Simulation summary

| formula | space group | system | functional | work function [eV] |
|---|---|---|---|---|
| Zr3CoNiPdAl3 | P-6 | (11-21) surface, ending in NiAl over Zr | r2SCAN meta-GGA | 4.3 |